- zinc blende gallium antimonide: r2SCAN+rVV10 bulk modulus 56 GPa; vs experimental value: bulk modulus = 56.3 GPa (zincblende)